crystal & symmetry & theory & result \\
\hline
cubic Ta4Rh3B3 & Pm-3m & DFT (r2SCAN) & cell volume 275.8 Å³; number of atoms in the cell 20; volume per atom 13.79 Å³ \\
orthorhombic LuCoAl4 & Cmcm & PET-OMat-S (machine-learned potential) & unit-cell volume 403.7 Å³; number of formula units Z 4 \\
hexagonal SrPdSi & P6_3/mmc & optPBE-vdW & unit cell volume (Z = 2) 144.0 Å³ \\
InGaN2 & P3m1 & MACE-MPA-0 (machine-learned potential) & unit-cell volume 166.5 Å³; number of atoms in the cell 12; volume per atom 13.88 Å³ \\
NaCdP & P63mc & DFT (LDA) & unit-cell volume (Z = 2) 143.2 Å³; volume per atom 23.87 Å³ \\
tetragonal Ta5Pd2 & I4/mmm & MACE-MPA-0 (machine-learned potential) & volume of the unit cell 241.8 Å³; number of formula units Z 2 \\
hexagonal SiSb & P6_3/mmc & DFT-PBE & unit-cell volume 108.1 Å³; number of atoms in the cell 4 \\
tetragonal ReMn2O6 & P4_2/mnm & PBE+U & volume of the unit cell (18 atoms) 203.8 Å³ \\
trigonal In4Ga2N5As & P3m1 & DFT-PBEsol & conventional cell volume 188.4 Å³; number of formula units Z 1 \\
Tl2SbAsO6 & P-31c & r2SCAN+rVV10 & volume of the conventional unit cell (20 atoms) 327.4 Å³ \\
tetragonal Sn3SSe2 & I4/mmm & DFT-PBEsol & unit cell volume 305.8 Å³; number of formula units Z 2 \\
tetragonal HfTiTa2Ge2 & I4mm & DFT-PBEsol & cell volume 208.0 Å³; number of formula units Z 2; volume per atom 17.33 Å³ \\